Calculated properties

## hexagonal Cs$_{2}$Mo$_{3}$O$_{9}$(TeO$_{3}$) (P6$_{3}$)
DFT-r2SCAN results
total-energy difference E(nonpolar reference) − E(polar): 87.0 meV/atom

## WMo2Se2S4 (P3m1)
r²SCAN+rVV10 results
total-energy difference E(nonpolar reference) − E(polar): 84.1 meV/atom